Calculations on rhombohedral Nb4C2PBr2 [#160] with r2SCAN+rVV10, from the Fermi surface yield a mean plasma frequency of 3.78 eV.
Calculations on hexagonal HfNbC2 [#187] with DFT (PBEsol) yield an E_f of -0.19 eV per atom.
With PET-OMat-S (machine-learned potential), we obtain for trigonal TaNbMo [#156] a mean atomic volume of 17.4 Å³ per atom.
Calculations on cubic LiPdTe [#216] with DFT (r2SCAN) yield a spread of SC gap Δ(k) over the FS, r2SCAN of 31 %, a r2SCAN superconducting coherence length in the clean limit of 427 nm, a r2SCAN London penetration depth λL in the clean limit of 44 nm, a r2SCAN product λ⟨ω²⟩ of EPC constant and mean square phonon frequency of 137 meV² and an electron-phonon-coupling-weighted log-average phonon energy of 10.6 meV.
Calculations on antifluorite Li2O (at a pressure of 3 GPa) with PET-MAD-S 1.6 (machine-learned potential) yield a direction-averaged lattice contribution to the thermal conductivity at room temperature of 34.16 W m-1 K-1 and a mean phonon thermal conductivity κph at room temperature, excluding phonon-isotope scattering of 36.34 W m-1 K-1.
Calculations on tetragonal CaCdSn2 [#123] with DFT (PBEsol) yield an E_f of -0.40 eV per atom.
Calculations on monoclinic Sr9P5N12 [#12] with hybrid DFT (HSE06) yield a mean atomic volume of 15.7 Å³ per atom.
With r2SCANh, we obtain for triclinic KAs3O4Cl2 [#1] an E_f of -1.37 eV per atom.